First-principles data

Mg3V2O8 (space group R-3m) (at 600 K) was studied in DFT (r2SCAN), where its a-axis κ_ph within one 100 nm crystallite equals 3.9 W/(m·K), its intragranular κ_lat along the b axis (grain size 100 nm) equals 3.9 W/(m·K) and its κ_L ∥ c (within one 100 nm grain) equals 4.0 W/(m·K).
Within r²SCAN+rVV10, CaTi4Te8 (space group R-3m) is found to have a principal EFG component V_zz at the Ca site of -0.51 ×10²¹ V/m², a Ca quadrupolar asymmetry parameter η_Q of 0.00, an absolute value of the nuclear quadrupole coupling constant of calcium of 0.501 MHz and a highest zero-field quadrupole resonance frequency of the Ca nuclei of 0.107 MHz.
4H-Ag (space group P63/mmc) was studied in hybrid DFT (HSE06), where its electronic DOS in a window of about ±0.2 eV centered on the Fermi energy equals 0.239 states/eV per atom and its mean carrier speed at the Fermi energy equals 14.84 10⁵ m/s.
Within HSE06 + SOC, conduction-band electrons in Ca2MgO3 (space group Immm) is found to have a Seebeck coefficient α for a doping density of 1e+18/cm³ at 900 K of -659 μV/K, a Seebeck coefficient α for a doping density of 1e+19/cm³ at 900 K of -462 μV/K, a Seebeck coefficient α for a doping density of 1e+20/cm³ at 900 K of -273 μV/K and a Seebeck coefficient α for a doping density of 1e+21/cm³ at 900 K of -117 μV/K.
the PbFCl-type NdSF (001)/cubic CdSe (100) heterojunction was studied in r²SCAN+rVV10 with HSE06 band edges (remark: 4f levels left out), where its VBM of NdSF relative to CdSe equals -1.59 eV and its CBM of NdSF relative to CdSe equals -0.92 eV.
TiPt2Au (space group P4/mmm) was studied in DFT (r2SCAN), where its real relative permittivity (n² − k²) at 633 nm equals 14 and its imaginary relative permittivity (2nk) at 633 nm equals 28.
Within r²SCAN+rVV10, UCdBi2 (space group P4/mmm) is found to have an occupation n_6d per U atom of 2.7, an occupation n_5f per U atom of 3.1, a band center ε_5f − E_F of occupied U states of -0.53 eV, an occupation n_4d per Cd atom of 10, a band center ε_4d − E_F of occupied Cd states of -9.23 eV and an occupation n_6s per Bi atom of 1.7.
Within DFT (r2SCAN), MgPd6Te (space group P4/mmm) is found to have a bare intraband plasma frequency ħω_p of 2.93 eV, a minimum unscreened plasma energy over polarizations of 2.54 eV, a localized surface plasmon resonance quality factor −ε_1/ε_2 at 633 nm of 0.09, a solar absorptance of an opaque sample of 38 %, a light transmittance τ_v of a 10 nm layer of 19 % and a hyperbolic spectral bandwidth Δ(ħω) of 0.00 eV.
The (110) face of Ti4ON3 (space group Pm-3m) (terminated by a half layer of Ti2N2 over Ti2ON) was studied in DFT (r2SCAN), where its Ti surface-atom displacement along the outward normal, referenced to the slab center equals -0.27 Å and its N surface-atom displacement along the outward normal, referenced to the slab center equals -0.08 Å.
Within HSE06+BSE, BaNiO3 (space group P63mc) (+2% biaxial strain in the (0001) plane) is found to have an energy of the lowest optically active exciton of 2.689 eV.
Within r²SCAN with HSE06 band edges, Zn on Ag's site in AgZnPS4 (space group Pna21) (remark: further charges may be stable) is found to have a zero-phonon transition energy for hole capture by the q = -1 defect of 2.36 eV, a reorganisation energy λ for hole capture by a centre of charge -1 of 0.72 eV, a mean phonon energy ħω for hole capture at q = -1 of 26 meV, a classical activation energy for non-radiative capture of a hole by the defect with charge -1 of 0.92 eV, a vertical emission energy for radiative hole capture by the -1 state of 1.63 eV and an emission linewidth at 300 K for hole capture by the -1 charge state of 0.47 eV.
Within r²SCAN+U, NaPu(HF2)2F2 (space group P21/c) is found to have an absolute value of the nuclear quadrupole coupling constant of hydrogen of 0.059 MHz and a highest zero-field quadrupole resonance frequency of the H nuclei of 0.046 MHz.